{"compound": "Cs3H2F", "space_group": "I4/mmm, no. 139", "method": "PBEsol+D3", "conventional cell volume [Å³]": 335.3, "number of atoms in the cell": 12}
{"compound": "YAG (Y3Al5O12)", "space_group": "Ia-3d, no. 230", "method": "SCAN", "conventional cell volume [Å³]": 1723, "number of formula units Z": 8, "volume per atom [Å³]": 10.77}
{"compound": "YPtSn", "space_group": "P63mc, no. 186", "method": "HSE06", "conventional cell volume (6 atoms) [Å³]": 131.8}
{"compound": "InV2O5", "space_group": "Cmcm", "method": "r²SCAN+U", "conventional cell volume (32 atoms) [Å³]": 388.2}
{"compound": "ordered K0.5Na0.5NbO3", "space_group": "Amm2, no. 38", "method": "MS0", "conventional cell volume [Å³]": 256.5, "number of atoms in the cell": 20}
{"compound": "SrPb", "space_group": "Cmcm, no. 63", "method": "MACE-MPA-0 (machine-learned potential)", "conventional cell volume (Z = 4) [Å³]": 297.6, "volume per atom [Å³]": 37.20}
{"compound": "CaMgAsBr", "space_group": "Pmm2, no. 25", "method": "PET-OMAD-S (machine-learned potential)", "conventional cell volume (Z = 1) [Å³]": 126.7}
{"compound": "CdF2", "space_group": "P-62m, no. 189", "method": "HSE06", "conventional cell volume [Å³]": 108.4, "number of formula units Z": 3, "volume per atom [Å³]": 12.04}
{"compound": "ScB3N4", "space_group": "P-43m, no. 215", "method": "PBEsol", "conventional cell volume [Å³]": 61.81, "number of formula units Z": 1}
{"compound": "NiSn2Te3", "space_group": "Cm, no. 8", "method": "r²SCAN+rVV10", "conventional cell volume [Å³]": 3382, "number of formula units Z": 20}
{"compound": "rutile HfO2", "space_group": "P42/mnm", "method": "PBEsol", "conventional cell volume [Å³]": 74.00, "number of formula units Z": 2}
{"compound": "Al2PAs", "space_group": "Pmn21", "method": "PET-OMAD-S (machine-learned potential)", "conventional cell volume [Å³]": 173.0, "number of formula units Z": 2}
{"compound": "LiPdGa2", "space_group": "Fm-3m, no. 225", "method": "r²SCAN", "conventional cell volume [Å³]": 228.5, "number of atoms in the cell": 16}
{"compound": "HfTi3O8", "space_group": "Imm2, no. 44", "method": "PBE", "conventional cell volume [Å³]": 536.9, "number of formula units Z": 4}
{"compound": "Ca2Ga3", "space_group": "Immm, no. 71", "method": "SOGGA", "conventional cell volume (10 atoms) [Å³]": 222.8}
{"compound": "fcc Y", "method": "r²SCAN", "conventional cell volume [Å³]": 132.6, "number of atoms in the cell": 4}
{"compound": "Y4Ga5Ge", "space_group": "C2/m", "method": "PBEsol", "conventional cell volume [Å³]": 421.5, "number of formula units Z": 2, "volume per atom [Å³]": 21.08}
{"compound": "Sr2(O2)F2", "space_group": "C2/m, no. 12", "method": "HSE06", "conventional cell volume (12 atoms) [Å³]": 187.2}
{"compound": "strontianite (SrCO3)", "space_group": "Pnma, no. 62", "method": "r²SCAN+D4", "conventional cell volume [Å³]": 255.6, "number of atoms in the cell": 20}
{"compound": "Li3ScCl6", "space_group": "C2/m", "method": "r²SCAN", "conventional cell volume (Z = 2) [Å³]": 413.6}
{"compound": "inverse spinel MgIn2S4", "space_group": "Imma, no. 74", "method": "MS2", "conventional cell volume (28 atoms) [Å³]": 619.6}
{"compound": "Cs4PdPtTe4", "space_group": "C2/m, no. 12", "method": "PET-OMAD-S (machine-learned potential)", "conventional cell volume (Z = 2) [Å³]": 740.8}
{"compound": "Ge2Si3", "space_group": "C2/c, no. 15", "method": "r²SCAN", "conventional cell volume [Å³]": 421.4, "number of formula units Z": 4}
{"compound": "cubic Laves phase GdRh2", "method": "r²SCAN+D3", "conventional cell volume [Å³]": 419.0, "number of formula units Z": 8}
{"compound": "ZrZnAl2", "space_group": "P4/mmm, no. 123", "method": "PBEsol", "conventional cell volume [Å³]": 65.79, "number of formula units Z": 1}
{"compound": "CuAl3", "space_group": "I4/mmm, no. 139", "method": "EAM (force field)", "conventional cell volume [Å³]": 124.7, "number of atoms in the cell": 8, "volume per atom [Å³]": 15.59}
{"compound": "ZnSnP2", "space_group": "Fdd2, no. 43", "method": "r²SCAN", "conventional cell volume (Z = 8) [Å³]": 722.2, "volume per atom [Å³]": 22.57}
{"compound": "CaMn2(P2O7)2", "space_group": "P1, no. 1", "method": "r²SCAN+U", "conventional cell volume (21 atoms) [Å³]": 266.5}
{"compound": "CaS2O6", "space_group": "R-3m, no. 166", "method": "r²SCAN", "conventional cell volume (hexagonal axes) [Å³]": 472.0, "number of formula units Z": 3, "volume per atom [Å³]": 17.48}
{"compound": "tetragonal WSi2", "space_group": "I4/mmm", "method": "PBE", "conventional cell volume (Z = 2) [Å³]": 82.06, "volume per atom [Å³]": 13.68}
{"compound": "SrPbTi2O6", "space_group": "P4/mmm", "method": "PET-MAD-S 1.6 (machine-learned potential)", "conventional cell volume [Å³]": 120.2, "number of formula units Z": 1}
{"compound": "ScVNO", "space_group": "P4/mmm", "method": "PET-OMat-S (machine-learned potential)", "conventional cell volume (Z = 1) [Å³]": 44.21, "volume per atom [Å³]": 11.05}